We ran r²SCAN on the barium magnesium vanadium oxide BaMg2V2O8 (I4_1/acd) and found that its phonon free energy at 50 K is 73 meV per atom, its phonon free energy at 100 K is 72 meV per atom, its phonon free energy at 200 K is 63 meV per atom, its phonon free energy at 298 K is 48 meV per atom, its phonon free energy at 600 K is -34 meV per atom and its phonon free energy at 1000 K is -198 meV per atom.
We ran r²SCAN on Ti4C3As (P6_3/mmc) and found that its imaginary part of the interband dielectric function at 3 eV is 14 and its imaginary part of the interband dielectric function at 5 eV is 11.